compound; space group; functional; remark; result
LiAlSi2O6·H2O; P1; DFT-r2SCAN; signs depend on the cell's orientation; "electronic contribution to the electro-optic coefficient r11 0.30 pm/V; electronic contribution to the electro-optic coefficient r53 -0.09 pm/V; electronic contribution to the electro-optic coefficient r31 -0.09 pm/V; electronic contribution to the electro-optic coefficient r63 -0.01 pm/V; electronic contribution to the electro-optic coefficient r23 0.08 pm/V; electronic contribution to the electro-optic coefficient r41 -0.01 pm/V"
rhombohedral InYTeSe; R3m, #160; r²SCAN+rVV10; -; "band gap pressure coefficient -208 meV/GPa; calculated bandgap volume deformation potential αV 6.65 eV; calculated dE_g^dir/d ln V 4.35 eV; modulus of hydrostatic compression 32.0 GPa"
tetragonal magnesium cobalt hydride; P4/nmm, #129; HSE06 + spin-orbit coupling; -; S (undoped, 900 K) -344 uV/K
SrAgP(10-10) [P63/mmc] grown on ScNiSb(100) [F-43m]; -; r²SCAN+rVV10; -; "ideal work of separation 1.47 J m-2; minimum distance across the interface d_min 2.31 Å; interface dipole potential -0.332 eV"
tetragonal Co4FeMn5; P4/mmm, #123; DFT-r2SCAN; -; "unscreened intraband plasma energy 3.29 eV; minimum Drude plasma frequency over polarization directions 2.75 eV; lowest plasmon excitation energy 15.53 eV; solar absorptivity of the opaque material 42 %; visible light transmittance of a 10 nm film 24 %; width of the energy range where the principal components of Re ε differ in sign 0.00 eV"
monoclinic Sn7Cu2La6; C2/m, #12; DFT-r2SCAN; -; "average volume of lanthanum atoms by Bader partitioning 25.8 Å³; average volume of copper atoms by Bader partitioning 17.1 Å³; average volume of tin atoms by Bader partitioning 33.9 Å³"
anti-CdI2-type Ti2O; P-3m1; DFT-r2SCAN; -; bulk modulus 198 GPa
orthorhombic InCoCsF6; Imma, #74; r²SCAN+U; -; cell volume per atom 17.4 Å3/atom